Calculated properties

We ran DFT-r2SCAN on LaAs2P (Pm) and found that its E above hull is 43 meV per atom, its cohesion energy is 4.17 eV/atom, its DOS at E_F is 0.014 per eV per atom, its γ_band is 0.12 mJ/(mol K²) and its ρ_calc is 5.57 g/cm³.